{"compound": "TiAg2In4", "space_group": "P4/mmm", "method": "r2SCAN", "cell volume (7 atoms) [Å³]": 148.2, "volume per atom [Å³]": 21.17}
{"compound": "monoclinic sodium neptunium plutonium chloride (Na2NpPuCl8)", "space_group": "P2/m", "method": "r²SCAN+rVV10", "cell volume [Å³]": 338.0, "number of formula units Z": 1, "volume per atom [Å³]": 28.17}
{"compound": "wurtzite GaP", "space_group": "P6_3mc", "method": "LDA", "cell volume (4 atoms) [Å³]": 78.30}
{"compound": "PbGa", "space_group": "Pm-3m", "method": "PBE", "cell volume (2 atoms) [Å³]": 51.62}
{"compound": "NbRh", "space_group": "Cmmm", "method": "TM", "cell volume [Å³]": 125.0, "number of atoms in the cell": 8}
{"compound": "trigonal intermetallic Au3In4Bi3", "space_group": "P3m1", "method": "PET-MAD-S 1.6 (machine-learned potential)", "cell volume [Å³]": 268.5, "number of atoms in the cell": 10}
{"compound": "rhombohedral BaIPZr", "space_group": "R3m", "method": "MACE-MPA-0 (machine-learned potential)", "cell volume (hexagonal axes, 12 atoms) [Å³]": 355.5}
{"compound": "triclinic ArF4Ni", "space_group": "P-1", "method": "r²SCAN+rVV10", "cell volume [Å³]": 182.3, "number of formula units Z": 2, "volume per atom [Å³]": 15.19}
{"compound": "GaCr4Te8", "space_group": "F-43m", "method": "r2SCAN", "cell volume [Å³]": 1446, "number of atoms in the cell": 52}
{"compound": "cubic rubidium bismuth neptunium oxide (Rb2BiNpO6)", "space_group": "Fm-3m", "method": "r2SCAN", "cell volume [Å³]": 664.4, "number of atoms in the cell": 40}
{"compound": "monoclinic AsSb2Sc4Se", "space_group": "P2/m", "method": "r2SCAN", "cell volume (8 atoms) [Å³]": 182.8, "volume per atom [Å³]": 22.85}
{"compound": "Sn7S2Se2Te3", "space_group": "C2/m", "method": "PBEsol", "cell volume [Å³]": 770.1, "number of atoms in the cell": 28}
{"compound": "MnCoNiMg", "space_group": "F-43m", "method": "HSE06", "remark": "doubtful", "cell volume [Å³]": 223.9, "number of atoms in the cell": 16}
{"compound": "face-centered cubic Au", "method": "WC", "cell volume (4 atoms) [Å³]": 68.51}
{"compound": "marcasite FeS2", "method": "PBEsol", "cell volume (Z = 2) [Å³]": 77.82}
{"compound": "hexagonal intermetallic Be3Mg", "space_group": "P-6m2", "method": "r2SCAN", "cell volume (Z = 1) [Å³]": 46.46}
{"compound": "orthorhombic barium thulium indium selenide (Ba2TmInSe5)", "space_group": "Cmc2_1", "method": "r²SCAN+rVV10", "cell volume [Å³]": 1058, "number of atoms in the cell": 36, "volume per atom [Å³]": 29.38}
{"compound": "monoclinic Cd2Mn2SeTe3", "space_group": "Cm", "method": "SevenNet-0+D3(BJ) (machine-learned potential)", "cell volume (16 atoms) [Å³]": 494.9}
{"compound": "hexagonal scandium manganese gallium silicide (Sc3MnGa3Si2)", "space_group": "P-62m", "method": "r2SCAN", "cell volume [Å³]": 151.6, "number of atoms in the cell": 9}
{"compound": "alpha-NaFeO2", "space_group": "R-3m", "method": "r²SCAN+U", "cell volume (hexagonal axes) [Å³]": 127.4, "number of atoms in the cell": 12, "volume per atom [Å³]": 10.62}
{"compound": "monoclinic H2MnO2", "space_group": "C2/m", "method": "r²SCAN+rVV10", "cell volume [Å³]": 86.52, "number of formula units Z": 2}
{"compound": "orthorhombic LiMgO16Sn2Ta3W", "space_group": "Cmm2", "method": "r2SCAN", "cell volume (96 atoms) [Å³]": 1107}
{"compound": "Ag", "space_group": "C2/m", "method": "PBE", "cell volume (2 atoms) [Å³]": 35.66, "volume per atom [Å³]": 17.83}
{"compound": "tetragonal Ge2Ni2ScSi", "space_group": "I4/mmm", "method": "r2SCAN", "cell volume (24 atoms) [Å³]": 360.0, "volume per atom [Å³]": 15.00}